DFT results

Task: estimate the DFT-PBE result for Ta$_{2}$CN (P$\bar{6}$m2).
Answer: conventional cell volume (Z = 1) 45.03 Å³

Task: estimate the DFT-r2SCAN result for ScHf$_{2}$N (P$\bar{3}$m1).
Answer: volume of the unit cell (Z = 6) 407.8 Å³

Task: estimate the DFT-PBEsol result for TaNb2C3 (P2/m).
Answer: conventional cell volume 131.9 Å³ and number of atoms in the cell 12

Q: What does DFT-r2SCAN give for Al$_{3}$InP$_{2}$As$_{2}$ (P1)?
A: The volume of the conventional unit cell (16 atoms) is 365.6 Å³.

Q: What does DFT-r2SCAN give for InTe (P6$_{3}$/mmc)?
A: The cell volume V is 300.6 Å³ and the number of atoms in the cell is 8.

Task: estimate the RPBE result for cubic SrZrO$_{3}$ (Pm$\bar{3}$m).
Answer: unit cell volume 74.33 Å³ and number of atoms in the cell 5

Task: estimate the PBEsol+U result for ZnSiSbAs (I212121).
Answer: conventional cell volume 385.5 Å³, number of formula units Z 4 and volume per atom 24.09 Å³

Task: estimate the DFT-HSE06 result for cubic In$_{2}$O$_{3}$.
Answer: cell volume (80 atoms) 1042 Å³ and volume per atom 13.03 Å³

Q: What does DFT-PBE give for SrCd$_{2}$P$_{2}$ (P$\bar{3}$m1)?
A: The volume of the conventional unit cell (Z = 1) is 123.3 Å³.

Task: estimate the DFT-PBE result for BaSrNi$_{6}$ (P3m1).
Answer: volume of the unit cell (24 atoms) 427.0 Å³

Q: What does MACE-MPA-0 (machine-learned potential) give for CsCu$_{2}$Cl$_{2}$I (P2$_{1}$/m)?
A: The unit cell volume (Z = 2) is 377.3 Å³ and the volume per atom is 31.44 Å³.

Task: estimate the DFT-r2SCAN result for Li$_{2}$C$_{2}$O$_{4}$ (P1).
Answer: unit cell volume (8 atoms) 79.20 Å³

Q: What does DFT-r2SCAN give for Co$_{10}$Ge$_{3}$Si$_{7}$ (P2$_{1}$)?
A: The unit cell volume is 438.4 Å³ and the number of atoms in the cell is 40.

Task: estimate the GFN1-xTB (tight binding) result for zincblende SiGe (F$\bar{4}$3m).
Answer: cell volume V 185.1 Å³ and number of formula units Z 4

Task: estimate the DFT-r2SCAN result for Ba$_{2}$PbBr$_{3}$I$_{3}$ (P$\bar{6}$2m).
Answer: cell volume V (9 atoms) 323.1 Å³

Q: What does DFT-PBEsol give for Bi$_{2}$SO$_{5}$ (P1)?
A: The cell volume V (8 atoms) is 112.3 Å³.